Within rMS-RPBEl, VWPd2 (Cmmm) is found to have a volume of the conventional unit cell of 115.8 Å³ and a number of formula units Z of 2.
TiTaC (Pmn21) was studied in r2SCAN, where its volume of the conventional unit cell equals 81.06 Å³ and its number of formula units Z equals 2.
Ge2HfZrO6 (R3m) was studied in AM05, where its volume of the conventional unit cell (hexagonal axes) equals 422.1 Å³, its number of formula units Z equals 3 and its volume per atom equals 14.07 Å³.
Within RPBE, Ca2BiTaO6 (P4/mmm) is found to have a volume of the conventional unit cell of 158.3 Å³ and a number of atoms in the cell of 10.
Within r2SCAN+U, LiCr2F6 (P321) is found to have a volume of the conventional unit cell of 307.3 Å³, a number of atoms in the cell of 27 and a volume per atom of 11.38 Å³.
Within r2SCAN, CrGe2 (P4/mmm) is found to have a volume of the conventional unit cell of 47.01 Å³, a number of atoms in the cell of 3 and a volume per atom of 15.67 Å³.
Within r2SCAN+rVV10, SrCu2O2 (I41/amd) is found to have a volume of the conventional unit cell (Z = 4) of 287.0 Å³.
Within r2SCAN+U, MgVReO7 (R3) is found to have a volume of the conventional unit cell (hexagonal axes) of 551.1 Å³, a number of formula units Z of 3 and a volume per atom of 18.37 Å³.
Within r2SCAN+SOC, CaPt2Au4 (I4/mmm) is found to have a volume of the conventional unit cell (14 atoms) of 258.0 Å³ and a volume per atom of 18.43 Å³.
Within GFN1-xTB (tight binding), W4Se7Te (Cm) is found to have a volume of the conventional unit cell of 453.4 Å³, a number of formula units Z of 2 and a volume per atom of 18.89 Å³.
Ba2TiPbO6 (Fm-3m) was studied in optB88-vdW, where its volume of the conventional unit cell equals 588.7 Å³, its number of atoms in the cell equals 40 and its volume per atom equals 14.72 Å³.
Within rev-vdW-DF2, Ta2WTiSe8 (P-6m2) is found to have a volume of the conventional unit cell (Z = 1) of 261.1 Å³ and a volume per atom of 21.76 Å³.
Mn2CoNi5 (Pmmm) was studied in PET-OMat-S (machine-learned potential), where its volume of the conventional unit cell equals 89.81 Å³ and its number of formula units Z equals 1.
Within PBEsol, Ca2Zr2Se3Te3 (Amm2) is found to have a volume of the conventional unit cell of 600.2 Å³, a number of formula units Z of 2 and a volume per atom of 30.01 Å³.
Within PBEsol, Ag3AsSe4 (Pmn21) is found to have a volume of the conventional unit cell (16 atoms) of 386.5 Å³.
Within PET-OMat-S (machine-learned potential), BeHg3S4 (P-43m) is found to have a volume of the conventional unit cell (8 atoms) of 185.1 Å³.
RaLaCuTe3 (Cmcm) was studied in r2SCAN+rVV10, where its volume of the conventional unit cell (Z = 4) equals 819.4 Å³.
Within HSE06, Ta4W (R-3m) is found to have a volume of the conventional unit cell (hexagonal axes, Z = 3) of 263.8 Å³.
Within Stillinger-Weber (force field), Cd2Hg2ZnTe5 (R3m) is found to have a volume of the conventional unit cell (hexagonal axes) of 978.6 Å³, a number of formula units Z of 3 and a volume per atom of 32.62 Å³.
La2AgCuGe4 (P-4m2) was studied in MACE-MPA-0 (machine-learned potential), where its volume of the conventional unit cell (8 atoms) equals 182.6 Å³ and its volume per atom equals 22.83 Å³.
Within r2SCAN, HfTi2Ni3PdAs4 (Pm) is found to have a volume of the conventional unit cell (11 atoms) of 170.7 Å³ and a volume per atom of 15.52 Å³.
Within r2SCAN, NiCuGa (Cm) is found to have a volume of the conventional unit cell of 142.0 Å³ and a number of atoms in the cell of 12.
SnSb3 (R-3m) was studied in PET-MAD-S 1.6 (machine-learned potential), where its volume of the conventional unit cell (hexagonal axes, Z = 6) equals 741.6 Å³.
In3AlPSb3 (Amm2) was studied in r2SCAN, where its volume of the conventional unit cell equals 499.4 Å³ and its number of formula units Z equals 2.
Within r2SCAN+rVV10, Cs2CuF4 (P21/c) is found to have a volume of the conventional unit cell (14 atoms) of 289.2 Å³.
Within r2SCAN, ScGa2N3 (I4/mmm) is found to have a volume of the conventional unit cell of 121.8 Å³ and a number of atoms in the cell of 12.
NbTe2I2 (P-1) was studied in HSE06+D3, where its volume of the conventional unit cell (Z = 2) equals 305.3 Å³.
Sn2WS5Se (P3m1) was studied in optB88-vdW, where its volume of the conventional unit cell equals 199.7 Å³ and its number of atoms in the cell equals 9.
Within r2SCAN, AlB2-type titanium diboride (P6/mmm) is found to have a volume of the conventional unit cell of 25.61 Å³ and a number of atoms in the cell of 3.
Within PET-OMat-S (machine-learned potential), AgCu2PS4 (Pmn21) is found to have a volume of the conventional unit cell (16 atoms) of 301.2 Å³ and a volume per atom of 18.83 Å³.
Within PET-MAD-S 1.6 (machine-learned potential), Ru3Si2B2 (Cmmm) is found to have a volume of the conventional unit cell (Z = 2) of 151.6 Å³.
Within r2SCAN+rVV10, Ti2AlC (R-3m) is found to have a volume of the conventional unit cell (hexagonal axes) of 166.1 Å³, a number of formula units Z of 3 and a volume per atom of 13.85 Å³.